Calculated properties

At the r2SCAN with spin–orbit coupling level, hexagonal Ca6GaN5 (space group #193) (remark: The undoped crystal's own electrons and holes change the coefficient by 10 μV/K or more up to 10¹⁹ per cm³ at 900 K, and the second set's often at heavier doping and lower temperature too. Those values, of which some even have their sign reversed, hang on the gap, and on giving electrons and holes the same relaxation time. r2SCAN usually makes a gap too narrow) shows an equilibrium electron-hole pair density of the undoped crystal at 600 K of 5.2e+15 cm^-3 and an equilibrium electron-hole pair density of the undoped crystal at 900 K of 3.4e+17 cm^-3.
According to r2SCAN, orthorhombic Mg5TiPt6 (space group #71) has a width of the hyperbolic region of 0.00 eV and a ⟨ε_2^inter⟩ (800–2500 nm) of 42.
At the PBEsol+SOC level, rhombohedral ordered In0.5Al0.5Sb0.75As0.25 (space group #160) shows a minimum optical phonon frequency ω_min at the Γ point (imaginary modes negative) of 30.37 cm^-1.
According to r2SCAN+U, monoclinic Mn5Ti4O18 (space group #12) has an atomic volume of 10.3 Å^3/atom.
At the r2SCAN+U level, MgNiGe2O6 (space group C2/c) shows an elastic constant C44 of 57.6 GPa, an elastic constant C55 of 59.2 GPa, an elastic constant C66 of 61.3 GPa, an elastic constant C15 of 30.2 GPa, an elastic constant C25 of -1.3 GPa and an elastic constant C35 of -2.1 GPa.
According to r2SCAN+rVV10, monoclinic NiRhSe4 (space group #10) has an unscreened Drude plasma frequency ħω_p of 3.61 eV, a minimum unscreened plasma energy over polarizations of 2.71 eV, an energy of the lowest-lying plasmon of 21.40 eV, a −Re(ε)/Im(ε) at a wavelength of 633 nm of 0.13, a fraction of incident sunlight absorbed by an opaque specimen of 42 % and a VLT (10 nm film) of 24 %.
According to r2SCAN, orthorhombic LaAu6Zn6 (space group #71) has an atomic volume of 17.2 Å^3/atom.
At the r2SCAN level, orthorhombic Rh4ZnB3 (space group #47) shows a rhodium 4d occupation number per atom of 8.2, a centroid of the occupied Rh 4d PDOS (E_F = 0) of -3.47 eV, a zinc 3d occupation number per atom of 10, a centroid of the occupied Zn 3d PDOS (E_F = 0) of -7.52 eV, a boron 2p occupation number per atom of 2.3 and a centroid of the occupied B 2p PDOS (E_F = 0) of -4.71 eV.
At the r2SCAN+rVV10 level, orthorhombic Rb2FeGaSe4 (space group #70) shows a ΔH_f of -0.97 eV atom⁻¹.
At the r2SCAN+rVV10 level, monoclinic Rb5SrNbAs4 (space group #9) shows a rubidium 4p occupation number per atom of 6.0, an occupied Rb 4p band centre relative to the VBM of -11.84 eV, a niobium 4d occupation number per atom of 4.1, an arsenic 4s occupation number per atom of 1.7, an occupied As 4s band centre relative to the VBM of -9.19 eV and an arsenic 4p occupation number per atom of 4.4.
According to r2SCAN, BaCuF6 (space group R-3m) has an optical dielectric constant (real part, 633 nm) of 3.8 and an imaginary part of the dielectric function at 633 nm of 1.6.
According to r2SCAN+rVV10, CsTbCdTe3 (space group Cmcm) has a cesium 5p occupation number per atom of 6.0, an occupied Cs 5p band centre relative to the VBM of -8.52 eV, a terbium 5d occupation number per atom of 1.9, a cadmium 4d occupation number per atom of 10, an occupied Cd 4d band centre relative to the VBM of -8.55 eV and a tellurium 5s occupation number per atom of 1.8.
At the HSE06 level, trigonal Mn2AtBr3 (space group #164) shows a calculated band gap of 3.31 eV.
According to a learned potential, amorphous Si0.72Sr0.28O1.72 has a mass density (ρ) of 2.903 g cm⁻³, a total atom concentration of 65.812 atoms/nm³ and a mean coordination number (CN) of cations of 4.747.
At the the study of doping limits (r2SCAN, against HSE06's band edges) level, orthorhombic Nd3TaO7 (space group #20) shows an n-type Fermi-level pinning position below the conduction band edge of 0.69 eV and a p-type Fermi level limit above E_v of 1.25 eV.
According to r2SCAN+U, tetragonal MnGaRuO6 (space group #102) has an atomic volume of 10.0 Å^3/atom.
According to r2SCAN+rVV10, monoclinic ZnInGeAs3 (space group #8) (at 600 kelvin) has a κ_ph of 6.2 W/(m K), a k_L (no isotope scattering) of 6.2 W/(m K), a phonon thermal conductivity κ_ph in grains of size 100 nm of 3.4 W/(m K), a lattice thermal diffusivity α_L of 3.7 mm²/s, a volumetric heat capacity at constant volume of 1.69 MJ/(m³ K) and a heat-capacity-weighted anharmonic linewidth (% of frequency) of 2.3.
According to DD-RSH-CAM, Mn on Zn's site in AgZnPO4 (space group P21/c) (remark: further charges may be stable) has a (1+/0) donor level above the valence band of 1.23 eV and a (1+/0) donor level below the conduction band of 4.78 eV.
At the r2SCAN level, tetragonal MgGa3 (space group #139) shows a ⟨V_Bader⟩(Mg) of 6.3 Å^3 and a ⟨V_Bader⟩(Ga) of 21.7 Å^3.
At the r2SCAN level, trigonal Li3YBi2 (space group #164) shows a ⟨V_Bader⟩(Li) of 3.9 Å^3, a ⟨V_Bader⟩(Y) of 18.2 Å^3 and a ⟨V_Bader⟩(Bi) of 53.1 Å^3.
At the r2SCAN+rVV10 level, triclinic In2GaAlSiTe4 (space group #1) shows a modulus of elasticity in shear of 21 GPa and a Young's modulus of 54 GPa.
At the TASK level, cubic LiLuNiSi (space group #216) (in the LiScNiSi lattice) shows a net spin moment of 0.00 μB/atom.
At the HSE06 level, Na2YTiS4 (space group P2/m) shows a calculated smallest valence-to-conduction band separation at the same k-point of 1.99 eV.
According to PET-OMat-S (machine-learned potential), monoclinic Ti2Ta2C3 (space group #12) has a minimum optical phonon frequency ω_min at the Γ point (imaginary modes negative) of 144.0 cm^-1.
According to HSE06, a substitutional Hg impurity at the In site in rhombohedral YTl2InBr6 (space group #146) (1 in every 4 substituted) (remark: doubtful: it includes the strain energy of another functional's geometry) has an energy of substitution of 1.63 eV.
According to r2SCAN, tetragonal ZrV2Al4 (space group #139) has an electric field gradient V_zz at Zr of 3.30 ×10²¹ V/m², an asymmetry parameter of the electric field gradient at Zr of 0.00, a magnitude of the Zr quadrupole coupling constant of 14.0 MHz, a highest NQR transition frequency for Zr of 4.21 MHz, an electric field gradient V_zz at V of -5.58 ×10²¹ V/m² and an asymmetry parameter of the electric field gradient at V of 0.00.
According to r2SCAN, orthorhombic Sr2Pt3Ga5 (space group #72) has an optical dielectric constant (real part, 633 nm) of -7.1 and an imaginary part of the dielectric function at 633 nm of 16.
At the r2SCAN+rVV10 level, tetragonal Ba5ZnI4 (space group #87) shows a Fermi-level DOS projected onto Ba 5d orbitals (per eV per Ba atom) of 0.96, a Fermi-level DOS projected onto Zn 3d orbitals (per eV per Zn atom) of 0.008 and a Fermi-level DOS projected onto I 5p orbitals (per eV per I atom) of 0.045.
According to r2SCAN with HSE06 band edges, an O-on-F antisite in orthorhombic Rb2MoO2F4 (space group #40) (4b site (0.25, 0.02, 0.46), under growth conditions most favorable to the defect) (remark: further charges may be stable) has an E_form (E_F at midgap) of 1.39 eV.
At the r2SCAN level, hexagonal BaZn5 (space group #191) shows an electric field gradient V_zz at Ba of 2.84 ×10²¹ V/m², an asymmetry parameter of the electric field gradient at Ba of 0.00, a magnitude of the Ba quadrupole coupling constant of 16.2 MHz and a highest NQR transition frequency for Ba of 8.11 MHz.
According to rev-vdW-DF2, a substitutional Hf impurity at the Zr site (site 1 of 2) in tetragonal ordered Zr0.75Ti0.25N (space group #139) (dopant: Hf, 8.33%) has a N(E) within ~0.4 eV of E_F of 0.397 states/eV per atom.
At the r2SCAN level, monoclinic La3ONSe2 (space group #12) shows an incompressibility of 50 GPa.